[vdW-DF-cx] AuCa2Ir2Ru (C2/m): unit cell volume = 218.1 Å³, number of formula units Z = 2
[r²SCAN] As2BaCdCu (I-4m2): unit cell volume = 236.2 Å³, number of formula units Z = 2
[MACE-MPA-0 (machine-learned potential)] BiKNaRb (F-43m): unit-cell volume (16 atoms) = 591.2 Å³
[SevenNet-l3i5 (machine-learned potential)] Ga5NiU (P4/mmm) (remark: not the ground state): conventional cell volume = 122.9 Å³, number of formula units Z = 1
[r2SCAN+rVV10] MgTe (R-3m): unit cell volume (hexagonal axes, 18 atoms) = 467.8 Å³
[PBEsol+D3] γ-InSe: volume of the conventional unit cell (hexagonal axes, Z = 6) = 333.2 Å³
[PET-OMat-S (machine-learned potential)] ScAlGa2S6 (R3): unit cell volume (hexagonal axes) = 576.1 Å³, number of formula units Z = 3, volume per atom = 19.20 Å³
[r2SCAN+rVV10] RbSnBr2Cl (I4/mcm): volume of the unit cell = 711.8 Å³, number of formula units Z = 4
[PBE] O8TiZr3 (I4/mmm): cell volume (24 atoms) = 257.7 Å³
[PBE] Co5Sn9Tm2 (I4/mmm): unit cell volume (32 atoms) = 624.6 Å³
[HSE06] Li6S2Te (P3112): volume of the conventional unit cell (Z = 3) = 474.1 Å³
[r²SCAN] H2LiV (C2/m): cell volume (16 atoms) = 123.4 Å³